[SevenNet-l3i5 (machine-learned potential)] rock-salt YAs (Fm-3m): unit-cell volume = 199.0 Å³, number of formula units Z = 4
[PBEsol] Sc₂PS (No. 123): unit-cell volume (4 atoms) = 70.12 Å³
[HSE06] potassium tantalate (KTaO₃) (No. 221): unit-cell volume = 63.35 Å³, number of formula units Z = 1, volume per atom = 12.67 Å³
[SevenNet-l3i5 (machine-learned potential)] Mn₃Ni₃Ge₂ (No. 166): unit-cell volume (hexagonal axes, Z = 3) = 275.4 Å³
[r2SCAN] YReNi4 (F-43m): unit-cell volume = 324.3 Å³, number of atoms in the cell = 24, volume per atom = 13.51 Å³
[HSE06] Ba₃GeO₅ (No. 215): unit-cell volume = 172.0 Å³, number of formula units Z = 1
[r2SCAN] GeSi₅ (No. 21): unit-cell volume = 491.9 Å³, number of formula units Z = 4
[r2SCAN] AgFeI₄ (No. 82) (remark: not the ground state): unit-cell volume (Z = 2) = 484.2 Å³, volume per atom = 40.35 Å³
[r²SCAN+D3] barium pernitride (BaN₂) (No. 12): unit-cell volume (Z = 4) = 229.7 Å³
[PBE+D3] In₄Al₂N₃Sb₃ (No. 156): unit-cell volume (12 atoms) = 274.7 Å³
[r2SCAN] Sr2CuNpS5 (Cmc21): unit-cell volume = 845.6 Å³, number of formula units Z = 4
[r2SCAN] Ca₄CdTe₅ (No. 139): unit-cell volume = 633.5 Å³, number of atoms in the cell = 20
[r2SCAN] Mo₂RuB₂ (No. 58): unit-cell volume = 220.2 Å³, number of atoms in the cell = 20
[OFR2] Ti₆BSi₂ (No. 189): unit-cell volume = 129.9 Å³, number of formula units Z = 1, volume per atom = 14.43 Å³
[r2SCAN] TiCrAl (No. 38): unit-cell volume = 374.2 Å³, number of formula units Z = 8
[HSE06] SrPdH₃ (No. 221): unit-cell volume (5 atoms) = 55.95 Å³